- CdIn2I2Br2 [C2/m]: r2SCAN+rVV10 cell volume V (14 atoms) 490.4 Å³
- α-Ge: r²SCAN cell volume V (8 atoms) 183.0 Å³
- monoclinic Cs2CdAsH [P2_1/m, no. 11]: r²SCAN cell volume V 348.9 Å³, number of atoms in the cell 10
- rhombohedral LaCeNi2O6 [R32, no. 155]: PET-OMat-S (machine-learned potential) cell volume V (hexagonal axes) 350.6 Å³, number of atoms in the cell 30
- monoclinic Pt2AgNiSi4 [Pm, no. 6]: PBEsol cell volume V (Z = 1) 116.2 Å³
- HgAl2S4 [I-4]: r²SCAN cell volume V (Z = 2) 318.6 Å³, volume per atom 22.76 Å³
- tetragonal Sc2SnO2 [I4/mmm, no. 139]: r²SCAN cell volume V (Z = 2) 170.7 Å³, volume per atom 17.07 Å³
- tetragonal Pd7GaGe2 [I4/mmm, no. 139]: r²SCAN cell volume V 313.2 Å³, number of atoms in the cell 20, volume per atom 15.66 Å³